{"compound": "Cu3Fe4O12Pr", "space_group": "Im-3", "system": "at T = 600 K", "method": "r²SCAN+U", "isotopically pure lattice thermal conductivity [W/(m K)]": 5.7, "isochoric heat capacity [MJ/(m³ K)]": 3.78, "heat capacity weighted anharmonic linewidth percent of frequency": 3.2, "cubic forces at classical thermal displacements percent of harmonic": 20}
{"compound": "As12Os4Th", "space_group": "Im-3", "system": "at T = 600 K", "method": "r2SCAN meta-GGA", "isotopically pure lattice thermal conductivity [W/(m K)]": 2.8, "isochoric heat capacity [MJ/(m³ K)]": 2.20, "cubic forces at classical thermal displacements percent of harmonic": 18}
{"compound": "YCu7O12", "space_group": "Im-3", "system": "at 300 K", "method": "r2SCAN meta-GGA", "isotopically pure lattice thermal conductivity [W/(m K)]": 13, "isochoric heat capacity [MJ/(m³ K)]": 3.33, "heat capacity weighted anharmonic linewidth percent of frequency": 1.8, "cubic forces at classical thermal displacements percent of harmonic": 14}